DFT results

crystal	symmetry	functional	result
pilsenite (Bi4Te3)	-	r2SCAN+D4	conventional cell volume (hexagonal axes) 756.4 Å³; number of formula units Z 3; volume per atom 36.02 Å³
orthorhombic Cs2Li2RhO4	Immm, orthorhombic	PET-OMat-S (machine-learned potential)	unit cell volume 299.8 Å³; number of atoms in the cell 18
tetragonal KYCdN2	P-4m2, tetragonal	GGA-PBEsol	cell volume 109.6 Å³; number of formula units Z 1
VMo5Al2	P-4m2	r²SCAN	conventional cell volume (Z = 1) 119.0 Å³
orthorhombic WO3	Iba2, orthorhombic	HSE	unit cell volume 1050 Å³; number of atoms in the cell 64
SnZn4Se5	I4/mmm	PET-MAD-S 1.6 (machine-learned potential)	volume of the conventional unit cell (20 atoms) 411.0 Å³
Cd4HgSe5	Imm2	PET-OMat-S+D3(BJ) (machine-learned potential)	volume of the unit cell 577.3 Å³; number of atoms in the cell 20
AgPb4	Ccce	GGA-PBEsol	volume of the unit cell (Z = 4) 562.5 Å³
Ag2SiSe3	Cmc21	r²SCAN	conventional cell volume (Z = 4) 592.9 Å³; volume per atom 24.70 Å³
cubic CsFe12Zn	Fm-3c, cubic	GGA-PBE	cell volume V 1630 Å³; number of formula units Z 8; volume per atom 14.55 Å³
tetragonal CaSiN2	I-42d, tetragonal	LDA	unit-cell volume 184.9 Å³; number of atoms in the cell 16
orthorhombic Mg2TeS	Pna2_1, orthorhombic	r2SCAN+rVV10	cell volume 438.6 Å³; number of formula units Z 4